Computed values

Task: estimate the r2SCAN+U shifted to the HSE06 gap result for KLuCoO3 (space group Cmcm).
Answer: refractive index at long wavelengths 1.83, electronic permittivity 3.36, refractive index at 589 nm 1.87, birefringence at long wavelengths 0.130, birefringence at 589 nm 0.147 and Abbe number 28

Q: What does r2SCAN give for PdPt3Sn4 (space group Pm)?
A: The theoretical band gap is 0.0 eV.